formula, symmetry, functional, result
RuGa₃, P4₂/mnm, GGA-PBEsol, unit-cell volume 277.5 Å³; number of atoms in the cell 16
Ga₄AlN₄As, Imm2, GGA-PBEsol, unit-cell volume (20 atoms) 260.0 Å³; volume per atom 13.00 Å³
InGaAsSb, Pmm2, r²SCAN, unit-cell volume 114.8 Å³; number of formula units Z 1; volume per atom 28.69 Å³
Ti2SiGe, Pmma, GGA-PBEsol, unit-cell volume 135.5 Å³; number of formula units Z 2